Rh3Zn2Ga intermetallic [Cmmm, No. 65] was studied in r2SCAN, where its absorption cross section per particle volume (C_abs/V) for a small sphere immersed in water, 400 to 700 nm equals 18 μm²/μm³ and its absorption cross section per particle volume (C_abs/V) for a small sphere immersed in water, 700 to 1350 nm equals 8.3 μm²/μm³.
Within r2SCAN, ordered Mg0.5Zn1.5Ni [P6/mmm, No. 191] is found to have an absorption cross section per particle volume (C_abs/V) for a small sphere immersed in water, 400 to 700 nm of 18 μm²/μm³ and an absorption cross section per particle volume (C_abs/V) for a small sphere immersed in water, 700 to 1350 nm of 6.1 μm²/μm³.
Ba4O3F [Pm-3m, No. 221] was studied in r2SCAN, where its absorption cross section per particle volume (C_abs/V) for a small sphere immersed in water, 400 to 700 nm equals 2.4 μm²/μm³ and its absorption cross section per particle volume (C_abs/V) for a small sphere immersed in water, 700 to 1350 nm equals 44 μm²/μm³.
Within r2SCAN+rVV10, the barium silver telluride BaAgTe2 [P4/nmm, No. 129] is found to have an absorption cross section per particle volume (C_abs/V) for a small sphere immersed in water, 400 to 700 nm of 6.8 μm²/μm³ and an absorption cross section per particle volume (C_abs/V) for a small sphere immersed in water, 700 to 1350 nm of 21 μm²/μm³.
Within r2SCAN, Sr4Ca3Sn3N2 [Cmmm] is found to have an absorption cross section per particle volume (C_abs/V) for a small sphere immersed in water, 400 to 700 nm of 14 μm²/μm³ and an absorption cross section per particle volume (C_abs/V) for a small sphere immersed in water, 700 to 1350 nm of 4.3 μm²/μm³.
Within r2SCAN, ordered SrSn1.5Ge0.5 [Pmm2, No. 25] is found to have an absorption cross section per particle volume (C_abs/V) for a small sphere immersed in water, 400 to 700 nm of 12 μm²/μm³ and an absorption cross section per particle volume (C_abs/V) for a small sphere immersed in water, 700 to 1350 nm of 12 μm²/μm³.
the niobium phosphide NbP [P-6m2, No. 187] was studied in r2SCAN, where its absorption cross section per particle volume (C_abs/V) for a small sphere immersed in water, 400 to 700 nm equals 10 μm²/μm³ and its absorption cross section per particle volume (C_abs/V) for a small sphere immersed in water, 700 to 1350 nm equals 3.0 μm²/μm³.
CaAg4In8 intermetallic [I4/mmm, No. 139] was studied in r2SCAN, where its absorption cross section per particle volume (C_abs/V) for a small sphere immersed in water, 400 to 700 nm equals 8.8 μm²/μm³ and its absorption cross section per particle volume (C_abs/V) for a small sphere immersed in water, 700 to 1350 nm equals 2.1 μm²/μm³.
the barium copper arsenide Ba2Cu6As5 [I4/mmm, No. 139] was studied in r2SCAN, where its absorption cross section per particle volume (C_abs/V) for a small sphere immersed in water, 400 to 700 nm equals 22 μm²/μm³ and its absorption cross section per particle volume (C_abs/V) for a small sphere immersed in water, 700 to 1350 nm equals 12 μm²/μm³.
Within r2SCAN, LaPdCuGe2 [I-4m2] is found to have an absorption cross section per particle volume (C_abs/V) for a small sphere immersed in water, 400 to 700 nm of 19 μm²/μm³ and an absorption cross section per particle volume (C_abs/V) for a small sphere immersed in water, 700 to 1350 nm of 8.5 μm²/μm³.
Within r2SCAN, Ta3Cr [P4/mmm] is found to have an absorption cross section per particle volume (C_abs/V) for a small sphere immersed in water, 400 to 700 nm of 12 μm²/μm³ and an absorption cross section per particle volume (C_abs/V) for a small sphere immersed in water, 700 to 1350 nm of 5.4 μm²/μm³.
Within r2SCAN, SrSiH [R-3m] is found to have an absorption cross section per particle volume (C_abs/V) for a small sphere immersed in water, 400 to 700 nm of 9.4 μm²/μm³ and an absorption cross section per particle volume (C_abs/V) for a small sphere immersed in water, 700 to 1350 nm of 3.7 μm²/μm³.
Hf2TaIn [P4/mmm] was studied in r2SCAN, where its absorption cross section per particle volume (C_abs/V) for a small sphere immersed in water, 400 to 700 nm equals 11 μm²/μm³ and its absorption cross section per particle volume (C_abs/V) for a small sphere immersed in water, 700 to 1350 nm equals 6.1 μm²/μm³.
Within r2SCAN, Zr3GeC [Cmcm, No. 63] is found to have an absorption cross section per particle volume (C_abs/V) for a small sphere immersed in water, 400 to 700 nm of 14 μm²/μm³ and an absorption cross section per particle volume (C_abs/V) for a small sphere immersed in water, 700 to 1350 nm of 6.8 μm²/μm³.
Ti6GeN [R-3m, No. 166] was studied in r2SCAN, where its absorption cross section per particle volume (C_abs/V) for a small sphere immersed in water, 400 to 700 nm equals 14 μm²/μm³ and its absorption cross section per particle volume (C_abs/V) for a small sphere immersed in water, 700 to 1350 nm equals 4.1 μm²/μm³.
Within r2SCAN, Ba2Mg2Pd intermetallic [C2/c, No. 15] is found to have an absorption cross section per particle volume (C_abs/V) for a small sphere immersed in water, 400 to 700 nm of 29 μm²/μm³ and an absorption cross section per particle volume (C_abs/V) for a small sphere immersed in water, 700 to 1350 nm of 7.0 μm²/μm³.
Within r2SCAN, Ca4PdCu intermetallic [C2/c, No. 15] is found to have an absorption cross section per particle volume (C_abs/V) for a small sphere immersed in water, 400 to 700 nm of 52 μm²/μm³ and an absorption cross section per particle volume (C_abs/V) for a small sphere immersed in water, 700 to 1350 nm of 5.3 μm²/μm³.
Cu4AuZn3 [Pmma] was studied in r2SCAN, where its absorption cross section per particle volume (C_abs/V) for a small sphere immersed in water, 400 to 700 nm equals 25 μm²/μm³ and its absorption cross section per particle volume (C_abs/V) for a small sphere immersed in water, 700 to 1350 nm equals 1.3 μm²/μm³.
Within r2SCAN, Ta4NbW3 intermetallic [Pmmm, No. 47] is found to have an absorption cross section per particle volume (C_abs/V) for a small sphere immersed in water, 400 to 700 nm of 14 μm²/μm³ and an absorption cross section per particle volume (C_abs/V) for a small sphere immersed in water, 700 to 1350 nm of 4.9 μm²/μm³.
Within r2SCAN, CoBe12 [I4/mmm] is found to have an absorption cross section per particle volume (C_abs/V) for a small sphere immersed in water, 400 to 700 nm of 11 μm²/μm³ and an absorption cross section per particle volume (C_abs/V) for a small sphere immersed in water, 700 to 1350 nm of 4.6 μm²/μm³.
Within r2SCAN, Sc6RhAu5 intermetallic [Cmmm, No. 65] is found to have an absorption cross section per particle volume (C_abs/V) for a small sphere immersed in water, 400 to 700 nm of 26 μm²/μm³ and an absorption cross section per particle volume (C_abs/V) for a small sphere immersed in water, 700 to 1350 nm of 8.0 μm²/μm³.
Hg3PF6 [P-31m, No. 162] was studied in r2SCAN, where its absorption cross section per particle volume (C_abs/V) for a small sphere immersed in water, 400 to 700 nm equals 83 μm²/μm³ and its absorption cross section per particle volume (C_abs/V) for a small sphere immersed in water, 700 to 1350 nm equals 0.63 μm²/μm³.
Within r2SCAN, Mn5NiRh4 intermetallic [P4/mmm, No. 123] is found to have an absorption cross section per particle volume (C_abs/V) for a small sphere immersed in water, 400 to 700 nm of 17 μm²/μm³ and an absorption cross section per particle volume (C_abs/V) for a small sphere immersed in water, 700 to 1350 nm of 5.2 μm²/μm³.
Within r2SCAN+rVV10, the yttrium indium selenide Y2InSe [R-3m, No. 166] is found to have an absorption cross section per particle volume (C_abs/V) for a small sphere immersed in water, 400 to 700 nm of 26 μm²/μm³ and an absorption cross section per particle volume (C_abs/V) for a small sphere immersed in water, 700 to 1350 nm of 5.6 μm²/μm³.
Within r2SCAN, MgPdSn2 [P21/m] is found to have an absorption cross section per particle volume (C_abs/V) for a small sphere immersed in water, 400 to 700 nm of 13 μm²/μm³ and an absorption cross section per particle volume (C_abs/V) for a small sphere immersed in water, 700 to 1350 nm of 3.9 μm²/μm³.
Within r2SCAN, ScMg2 [I4/mmm] is found to have an absorption cross section per particle volume (C_abs/V) for a small sphere immersed in water, 400 to 700 nm of 17 μm²/μm³ and an absorption cross section per particle volume (C_abs/V) for a small sphere immersed in water, 700 to 1350 nm of 5.4 μm²/μm³.
Sc6GaBi2 intermetallic [P-62m, No. 189] was studied in r2SCAN, where its absorption cross section per particle volume (C_abs/V) for a small sphere immersed in water, 400 to 700 nm equals 15 μm²/μm³ and its absorption cross section per particle volume (C_abs/V) for a small sphere immersed in water, 700 to 1350 nm equals 4.7 μm²/μm³.
Within r2SCAN, Y2RhAu intermetallic [P4/mmm, No. 123] is found to have an absorption cross section per particle volume (C_abs/V) for a small sphere immersed in water, 400 to 700 nm of 28 μm²/μm³ and an absorption cross section per particle volume (C_abs/V) for a small sphere immersed in water, 700 to 1350 nm of 7.4 μm²/μm³.
the lanthanum molybdenum nitride LaMoN3 [P4mm, No. 99] was studied in r2SCAN, where its absorption cross section per particle volume (C_abs/V) for a small sphere immersed in water, 400 to 700 nm equals 6.1 μm²/μm³ and its absorption cross section per particle volume (C_abs/V) for a small sphere immersed in water, 700 to 1350 nm equals 3.2 μm²/μm³.
Mo5C2 [C2/c] was studied in r2SCAN, where its absorption cross section per particle volume (C_abs/V) for a small sphere immersed in water, 400 to 700 nm equals 9.6 μm²/μm³ and its absorption cross section per particle volume (C_abs/V) for a small sphere immersed in water, 700 to 1350 nm equals 3.9 μm²/μm³.
the yttrium gallium silicide Y2Ga3Si2 [C2/m, No. 12] was studied in r2SCAN, where its absorption cross section per particle volume (C_abs/V) for a small sphere immersed in water, 400 to 700 nm equals 11 μm²/μm³ and its absorption cross section per particle volume (C_abs/V) for a small sphere immersed in water, 700 to 1350 nm equals 3.6 μm²/μm³.
Within r2SCAN, YNiCuSn2 [I-4m2] is found to have an absorption cross section per particle volume (C_abs/V) for a small sphere immersed in water, 400 to 700 nm of 16 μm²/μm³ and an absorption cross section per particle volume (C_abs/V) for a small sphere immersed in water, 700 to 1350 nm of 8.5 μm²/μm³.